formula	symmetry	functional	remark	result
spinel MgSc2S4	-	DFT-PBEsol	-	volume of the unit cell 1186 Å³; number of atoms in the cell 56
OsIn3	P4_2/mnm	r2SCAN+rVV10	-	unit cell volume 359.4 Å³; number of atoms in the cell 16
Ba2Pd2Ga	Immm	DFT (r2SCAN)	-	unit cell volume (10 atoms) 269.1 Å³
Sr2LaWO6	C2/m	DFT (r2SCAN)	-	cell volume V (20 atoms) 300.7 Å³
alpha-CoSO4	-	PET-OMat-S (machine-learned potential)	-	cell volume V (24 atoms) 276.9 Å³; volume per atom 11.54 Å³
AlB2-type MgB2	-	DFT (r2SCAN)	-	unit-cell volume 28.65 Å³; number of formula units Z 1
Hf4N	C2/m	DFT (r2SCAN)	-	unit cell volume (10 atoms) 183.7 Å³
MgZr3Pd12	P4/mmm	DFT (r2SCAN)	-	unit cell volume (16 atoms) 253.1 Å³
CrVO4-type InPO4	Cmcm	CHGNet 0.3.0 (machine-learned potential)	-	unit cell volume 303.7 Å³; number of atoms in the cell 24
KAgF4	I4/mcm	DFT (r2SCAN)	-	conventional cell volume (24 atoms) 394.6 Å³
CsK2InCl4	P2/m	r2SCAN+rVV10	-	unit-cell volume (Z = 1) 266.2 Å³; volume per atom 33.27 Å³
BaSc6Te8	P2/m	DFT-PBEsol	-	volume of the conventional unit cell 440.9 Å³; number of formula units Z 1
half-Heusler MgPtSb	F-43m	DFT (r2SCAN)	-	volume of the conventional unit cell 248.7 Å³; number of atoms in the cell 12; volume per atom 20.72 Å³
HfZrSn	P4/nmm	N12	-	unit cell volume (Z = 2) 131.7 Å³; volume per atom 21.95 Å³
2H-WSe2	P6_3/mmc	GFN1-xTB (tight binding)	-	cell volume 113.1 Å³; number of atoms in the cell 6
CaZn5	P6/mmm	DFT-PBE	-	unit-cell volume (6 atoms) 102.7 Å³; volume per atom 17.11 Å³
TiPt2Al	P4/mmm	DFT-PBEsol	-	volume of the conventional unit cell (Z = 1) 58.26 Å³; volume per atom 14.57 Å³
LaY3O4Br2I2	I4mm	SevenNet-l3i5+D3(BJ) (machine-learned potential)	-	cell volume (Z = 2) 544.5 Å³; volume per atom 22.69 Å³
CdIn2SiO6	I4/m	DFT (LDA)	-	volume of the conventional unit cell (20 atoms) 220.0 Å³; volume per atom 11.00 Å³
AgZn3Al4	C2/m	DFT (r2SCAN)	-	volume of the conventional unit cell 248.8 Å³; number of formula units Z 2
ordered In0.25Ga0.5Al0.25Sb0.125As0.875	Pm	r2SCAN+rVV10	-	volume of the conventional unit cell (16 atoms) 393.1 Å³; volume per atom 24.57 Å³
Zr2N2Te	P2_1/m	r2SCAN+D4	-	unit cell volume (Z = 2) 182.9 Å³; volume per atom 18.29 Å³
MgMoO4	P2_1/c	PET-OMat-S (machine-learned potential)	doubtful	cell volume (24 atoms) 656.4 Å³
K2ZnSiS4	Fddd	hybrid DFT (HSE06)	-	volume of the conventional unit cell 1763 Å³; number of formula units Z 8; volume per atom 27.54 Å³